First-principles data

Within DFT (r2SCAN), CaPtSi3 in Cmm2 is found to have a magnetic moment of 0.00 μB/atom. Within DFT (r2SCAN), Ru4AlSi3 in P4/mmm is found to have a magnetic moment of 0.00 μB/atom. Within hybrid DFT (HSE06), MgS2O7 in Cm is found to have a magnetic moment of 0.00 μB/atom. Within DFT (PBE), antifluorite Be2B is found to have a magnetic moment of 0.00 μB/atom. Within DFT (r2SCAN), Na2MnTeO6 in P-31c is found to have a magnetic moment of 0.00 μB/atom. Within optB86b-vdW, LiInO2 in I41/amd is found to have a magnetic moment of 0.00 μB/atom. LiZrIrPb in F-43m was studied in DFT (r2SCAN), where its magnetic moment equals 0.00 μB/atom. Within r²SCAN+D4, NH4Br3 in Pnma is found to have a magnetic moment of 0.00 μB/atom. Within DFT (PBEsol), Co3NiH4 in Pm-3m is found to have a magnetic moment of 0.43 μB/atom. La2CuSnO6 in P21/c was studied in DFT (r2SCAN), where its magnetic moment equals 0.00 μB/atom. Within DFT (r2SCAN), Rb2Fe4O7 in P-31m is found to have a magnetic moment of 0.00 μB/atom. Rb2NaCoCl6 in Fm-3m was studied in DFT (PBE), where its magnetic moment equals 0.00 μB/atom. TiNbO4(OH) in Pnma was studied in DFT (r2SCAN), where its magnetic moment equals 0.00 μB/atom. Within r²SCAN+D4, Zn2(SeO3)Cl2 in Pccn is found to have a magnetic moment of 0.00 μB/atom. Within rev-vdW-DF2, Sc2GeCl2 in R-3m is found to have a magnetic moment of 0.00 μB/atom. Ba(SeH)2 in C2/c was studied in r²SCAN+rVV10, where its magnetic moment equals 0.00 μB/atom. Ca2LuNbO6 in R3 was studied in r²SCANh, where its magnetic moment equals 0.00 μB/atom. NaAlF4 in Pnc2 was studied in DFT (r2SCAN), where its magnetic moment equals 0.00 μB/atom. Within r²SCAN+rVV10, NaTlAl2Te4 in I422 is found to have a magnetic moment of 0.00 μB/atom. Within DFT (r2SCAN), BaCuSi2O6 in I4/mmm is found to have a magnetic moment of 0.00 μB/atom. Within DFT (r2SCAN), UVN2 in Pnma (remark: the magnetic order is undecided) is found to have a magnetic moment of 0.28 μB/atom. ordered Sr0.5Ca0.5Cu2As2 in P4mm was studied in DFT (r2SCAN), where its magnetic moment equals 0.00 μB/atom. Within hybrid DFT (HSE06), AgTaF6 in P42/mcm is found to have a magnetic moment of 0.00 μB/atom. Na5Li4Ta3S12 in Pmn21 was studied in DFT (r2SCAN), where its magnetic moment equals 0.00 μB/atom. CoF4 in Cmce was studied in DFT (r2SCAN), where its magnetic moment equals 1.00 μB/atom. AcNiGe3 in I4mm was studied in DFT (LDA), where its magnetic moment equals 0.00 μB/atom. Within DFT (r2SCAN), SrThAl4 in P6/mmm is found to have a magnetic moment of 0.00 μB/atom. Cs6PtS2 in P-62m was studied in r²SCAN+rVV10, where its magnetic moment equals 0.00 μB/atom. Within r²SCANh, ordered Mg0.5Zn0.5S in Pna21 is found to have a magnetic moment of 0.00 μB/atom. Sr2Pd2H in P4/mmm was studied in DFT (PBEsol), where its magnetic moment equals 0.00 μB/atom. Within r²SCAN+rVV10, CsHg5Cl11 in C2/m is found to have a magnetic moment of 0.00 μB/atom. Li3Bi in R-3m was studied in DFT (r2SCAN), where its magnetic moment equals 0.00 μB/atom.